{"formula": "RbNiAsBr6", "sg": "P312, trigonal", "xc": "HSE06", "theoretical minimum direct band gap [eV]": 3.34}
{"formula": "huntite-type ErFe3(BO3)4", "sg": "R32, rhombohedral", "xc": "HSE06", "remark": "4f levels left out", "theoretical minimum direct band gap [eV]": 3.80}
{"formula": "VB2AsO8", "sg": "P-4, tetragonal", "xc": "HSE06", "theoretical minimum direct band gap [eV]": 4.71}
{"formula": "Sc2OSe2", "sg": "C2/m, monoclinic", "xc": "HSE06", "theoretical minimum direct band gap [eV]": 2.48, "bandgap calculated with spin–orbit coupling (SOC) [eV]": 1.90}
{"formula": "CsSn", "sg": "I41/acd, tetragonal", "xc": "r2SCAN", "theoretical minimum direct band gap [eV]": 0.96, "bandgap calculated with spin–orbit coupling (SOC) [eV]": 0.95}
{"formula": "Fr2CuBrCl3", "sg": "I4mm, tetragonal", "xc": "HSE06", "theoretical minimum direct band gap [eV]": 1.74}
{"formula": "double perovskite La2MgHfO6", "xc": "HSE06", "theoretical minimum direct band gap [eV]": 6.19, "bandgap calculated with spin–orbit coupling (SOC) [eV]": 6.18, "ρ [g/cm^3]": 7.29, "energy relative to competing phases [meV per atom]": 14}
{"formula": "CsNbO3", "sg": "P21/c, monoclinic", "xc": "HSE06", "theoretical minimum direct band gap [eV]": 5.10, "bandgap calculated with spin–orbit coupling (SOC) [eV]": 5.05}
{"formula": "pyrochlore Y2Hf2O7", "sg": "Fd-3m, cubic", "xc": "HSE06", "theoretical minimum direct band gap [eV]": 4.80}
{"formula": "Rb2Pb(SeO4)2", "sg": "R-3m, rhombohedral", "xc": "HSE06", "theoretical minimum direct band gap [eV]": 5.68, "bandgap calculated with spin–orbit coupling (SOC) [eV]": 4.85, "theoretical smallest same-k valence-to-conduction gap with SOC [eV]": 5.23}
{"formula": "AgIn3Sb2Te2", "sg": "P-4m2, tetragonal", "xc": "HSEsol", "theoretical minimum direct band gap [eV]": 0.44, "bandgap calculated with spin–orbit coupling (SOC) [eV]": 0.21, "ρ [g/cm^3]": 5.91, "energy relative to competing phases [meV per atom]": 7}
{"formula": "Rb3LaY2Te6", "sg": "C2/m", "xc": "r2SCAN+rVV10", "theoretical minimum direct band gap [eV]": 2.23, "bandgap calculated with spin–orbit coupling (SOC) [eV]": 1.47}
{"formula": "As2S5", "sg": "C2/c, monoclinic", "xc": "HSE06", "theoretical minimum direct band gap [eV]": 2.29, "bandgap calculated with spin–orbit coupling (SOC) [eV]": 2.18, "experimental value": "As2S5 (amorphous): optical gap = 2.2 eV (optical absorption edge)"}
{"formula": "YBi7Ti6O24", "sg": "P1, triclinic", "xc": "HSE06", "theoretical minimum direct band gap [eV]": 3.94}
{"formula": "NH4(HCl)4Cl", "sg": "I41/a, tetragonal", "xc": "HSE06", "theoretical minimum direct band gap [eV]": 7.08, "bandgap calculated with spin–orbit coupling (SOC) [eV]": 6.95}
{"formula": "Cs2Sb4S7", "sg": "C2/c", "xc": "HSE06", "theoretical minimum direct band gap [eV]": 2.46}
{"formula": "Sr2Ag2SeSF2", "sg": "P4mm", "xc": "HSE06", "theoretical minimum direct band gap [eV]": 2.15, "bandgap calculated with spin–orbit coupling (SOC) [eV]": 2.10}
{"formula": "Li4CuNBr2", "sg": "Immm, orthorhombic", "xc": "HSE06", "theoretical minimum direct band gap [eV]": 2.43, "bandgap calculated with spin–orbit coupling (SOC) [eV]": 2.40}
{"formula": "C4H14N12O2", "sg": "P21/c, monoclinic", "xc": "HSE06", "theoretical minimum direct band gap [eV]": 3.92, "bandgap calculated with spin–orbit coupling (SOC) [eV]": 3.82}
{"formula": "Cs3RhCl6", "sg": "C2/m", "xc": "r2SCAN+rVV10", "theoretical minimum direct band gap [eV]": 2.25}
{"formula": "C3H6ClN3O4", "sg": "Cmc21, orthorhombic", "xc": "GW (G₀W₀@r2SCAN)", "theoretical minimum direct band gap [eV]": 6.22, "renormalisation factor Z at the valence-band maximum": 0.80, "spectral weight of the quasiparticle peak at the CBM": 0.80}
{"formula": "C6H8CdCl2N2", "sg": "P21/m, monoclinic", "xc": "HSE06", "theoretical minimum direct band gap [eV]": 4.33, "bandgap calculated with spin–orbit coupling (SOC) [eV]": 4.21}
{"formula": "Sc6TeO12", "sg": "R-3", "xc": "GW (G₀W₀@r2SCAN)", "theoretical minimum direct band gap [eV]": 5.99, "renormalisation factor Z at the valence-band maximum": 0.77, "spectral weight of the quasiparticle peak at the CBM": 0.81, "bandgap calculated with spin–orbit coupling (SOC) [eV]": 5.99, "theoretical smallest same-k valence-to-conduction gap with SOC [eV]": 5.99}
{"formula": "TaS4", "sg": "C2/c, monoclinic", "xc": "HSE06", "theoretical minimum direct band gap [eV]": 1.40, "bandgap calculated with spin–orbit coupling (SOC) [eV]": 1.29, "theoretical smallest same-k valence-to-conduction gap with SOC [eV]": 1.40}